First-principles data

DFT-r2SCAN predicts that La3Rh2Zn4 [C2/m] has a worst-axis ρ$_{0λ}$ of 21.9 ×10⁻¹⁶ Ω m².
DFT-r2SCAN gives LaAu2Ge3 [I4/mmm] a worst-axis ρ$_{0λ}$ of 57.9 ×10⁻¹⁶ Ω m².
DFT-r2SCAN predicts that MoPd$_{12}$Al$_{3}$ [P4/mmm] has a worst-axis ρ$_{0λ}$ of 32.2 ×10⁻¹⁶ Ω m² and a spin polarization of the current of 1 %.
r²SCAN+rVV10 predicts that Sr$_{4}$RhBr$_{3}$ [P2/c] has a worst-axis ρ$_{0λ}$ of 271 ×10⁻¹⁶ Ω m².
DFT-r2SCAN gives BaMg$_{2}$Ag$_{2}$Sn$_{2}$ [R-3m] a worst-axis ρ$_{0λ}$ of 43.3 ×10⁻¹⁶ Ω m².
DFT-r2SCAN predicts that Sr$_{2}$NiZn$_{6}$ [P-3m1] has a worst-axis ρ$_{0λ}$ of 16.6 ×10⁻¹⁶ Ω m².
DFT-r2SCAN gives La$_{3}$Au$_{2}$N [C2/c] a worst-axis ρ$_{0λ}$ of 41.8 ×10⁻¹⁶ Ω m².
DFT-r2SCAN predicts that Hf$_{2}$Cd [I4/mmm] has a worst-axis ρ$_{0λ}$ of 22.5 ×10⁻¹⁶ Ω m².
DFT-r2SCAN predicts that Nb$_{5}$VSn$_{2}$ [P-4m2] has a worst-axis ρ$_{0λ}$ of 24.0 ×10⁻¹⁶ Ω m².
DFT-r2SCAN gives Cu$_{5}$ZnAl [Cmcm] a worst-axis ρ$_{0λ}$ of 10.8 ×10⁻¹⁶ Ω m².
DFT-r2SCAN predicts that Zr$_{10}$C$_{9}$ [C2/c] has a worst-axis ρ$_{0λ}$ of 45.8 ×10⁻¹⁶ Ω m².
DFT-r2SCAN gives Y3Ir2Si [Pnma] a worst-axis ρ$_{0λ}$ of 39.6 ×10⁻¹⁶ Ω m².
DFT-r2SCAN predicts that pentacopper silicide [Amm2] has a worst-axis ρ$_{0λ}$ of 12.0 ×10⁻¹⁶ Ω m².
DFT-r2SCAN gives Pd8Bi3Te [Cm] a worst-axis ρ$_{0λ}$ of 30.1 ×10⁻¹⁶ Ω m².
DFT-r2SCAN gives LaTc$_{4}$Ge$_{2}$ [Cmmm] a worst-axis ρ$_{0λ}$ of 75.3 ×10⁻¹⁶ Ω m².
r²SCAN+rVV10 gives InSbTe$_{3}$ [P2$_{1}$/m] a worst-axis ρ$_{0λ}$ of 427 ×10⁻¹⁶ Ω m².
DFT-r2SCAN gives CoRuIr$_{4}$ [Cmc2$_{1}$] a worst-axis ρ$_{0λ}$ of 14.7 ×10⁻¹⁶ Ω m².
DFT-r2SCAN gives Ba$_{2}$Ag$_{6}$Zn$_{3}$ [P-62m] a worst-axis ρ$_{0λ}$ of 20.6 ×10⁻¹⁶ Ω m².
DFT-r2SCAN gives SrAl$_{2}$Ge$_{2}$ [I4/mmm] a worst-axis ρ$_{0λ}$ of 55.2 ×10⁻¹⁶ Ω m².
DFT-r2SCAN predicts that Hf$_{2}$RhGe$_{2}$ [P4/mbm] has a worst-axis ρ$_{0λ}$ of 76.4 ×10⁻¹⁶ Ω m².
DFT-r2SCAN predicts that NbPd$_{9}$Bi$_{2}$ [P4/mmm] has a worst-axis ρ$_{0λ}$ of 28.3 ×10⁻¹⁶ Ω m².
DFT-r2SCAN predicts that Ni$_{5}$Zn$_{2}$Sb [I4/mmm] has a worst-axis ρ$_{0λ}$ of 11.8 ×10⁻¹⁶ Ω m².
DFT-r2SCAN predicts that ZrNbPd14 [P4/mmm] has a worst-axis ρ$_{0λ}$ of 16.7 ×10⁻¹⁶ Ω m².
DFT-r2SCAN predicts that V5NiPd4 [P4/mmm] has a worst-axis ρ$_{0λ}$ of 11.3 ×10⁻¹⁶ Ω m².
DFT-r2SCAN gives InNbS$_{2}$ [P-6m2] a worst-axis ρ$_{0λ}$ of 37.6 ×10⁻¹⁶ Ω m².
DFT-r2SCAN gives Ca$_{2}$Pd$_{4}$As$_{3}$ [I-4m2] a worst-axis ρ$_{0λ}$ of 44.3 ×10⁻¹⁶ Ω m².
DFT-r2SCAN gives C11b molybdenum digermanide a worst-axis ρ$_{0λ}$ of 64.7 ×10⁻¹⁶ Ω m².
DFT-r2SCAN gives AgZn6Al5 [C2/m] a worst-axis ρ$_{0λ}$ of 9.61 ×10⁻¹⁶ Ω m².
DFT-r2SCAN predicts that Mg10Zn3Ga3 [P-62m] has a worst-axis ρ$_{0λ}$ of 17.4 ×10⁻¹⁶ Ω m².
DFT-r2SCAN predicts that MAX-phase V$_{2}$GeC has a worst-axis ρ$_{0λ}$ of 11.9 ×10⁻¹⁶ Ω m².
DFT-r2SCAN predicts that PtAg$_{4}$Au$_{7}$ [P-1] has a worst-axis ρ$_{0λ}$ of 14.5 ×10⁻¹⁶ Ω m².
DFT-r2SCAN predicts that LaAg$_{3}$Ga$_{2}$ [C2/m] has a worst-axis ρ$_{0λ}$ of 22.8 ×10⁻¹⁶ Ω m².